Q: What does GGA-PBEsol give for γ′-TaCo3?
A: The unit cell volume is 46.24 Å³ and the number of atoms in the cell is 4.

Task: estimate the r²SCAN result for rhombohedral CsTlH (#166).
Answer: unit cell volume (hexagonal axes) 596.0 Å³ and number of atoms in the cell 18

Task: estimate the HSE06+D3 result for tetragonal Zr4O4TeS3 (#107).
Answer: unit cell volume (Z = 2) 405.8 Å³

Task: estimate the r²SCAN result for hexagonal YMn6As4 (#187).
Answer: unit cell volume 184.8 Å³, number of formula units Z 1 and volume per atom 16.80 Å³

Task: estimate the r²SCAN result for tetragonal MnFe3Ni (#107) (remark: doubtful).
Answer: unit cell volume (10 atoms) 120.7 Å³

Task: estimate the r²SCAN result for MnP-type PdGe (Pnma).
Answer: volume of the conventional unit cell (Z = 4) 129.2 Å³

Task: estimate the GGA-PBEsol result for monoclinic Au2CaGeSe2Te2 (#5) (remark: doubtful: the cells may differ in a second way, such as a distortion that only some of them made, so their differences needn't come from the stated change).
Answer: cell volume V 444.7 Å³ and number of atoms in the cell 16

Task: estimate the MACE-MPA-0 (machine-learned potential) result for dwornikite (H2NiSO5).
Answer: cell volume 352.6 Å³ and number of atoms in the cell 36

Task: estimate the r²SCAN result for hexagonal Zn2SSe (#186).
Answer: unit cell volume 169.0 Å³ and number of formula units Z 2

Task: estimate the r²SCAN result for orthorhombic GdCoB2 (#62).
Answer: cell volume (Z = 4) 187.0 Å³ and volume per atom 11.69 Å³

Task: estimate the r²SCAN+U result for Na3Fe6O10 (Cm).
Answer: unit-cell volume 843.6 Å³ and number of atoms in the cell 76

Task: estimate the r²SCAN+rVV10 result for orthorhombic ordered Mg0.5Zn0.5Se (#31).
Answer: conventional cell volume (8 atoms) 193.5 Å³